Simulation summary

compound & space group & method & VB1–VB2 splitting [eV] \\
\hline
C4H10Cl2N6O4Zn & P2_1/c & r²SCAN+rVV10 & 0.00 \\